Calculated properties

Compound  Space group  System  Functional  Remark  Result
Sr$_3$Ge$_2$B$_6$O$_{16}$  P$\bar{1}$, #2  beryllium dopant on a boron site, Wyckoff position 2i (0.27, 0.74, 0.3), at the chemical potential limit that most favours the defect  r2SCAN with HSE06 band edges  further charges may be stable  formation energy (charge +1, Fermi level at VBM) 1.71 eV; formation energy (charge 0, Fermi level at VBM) 1.21 eV; formation energy (charge -1, Fermi level at VBM) 3.11 eV
BaIr$_2$  P6/mmm, #191  -  r²SCAN  -  V/N 26 Å^3/atom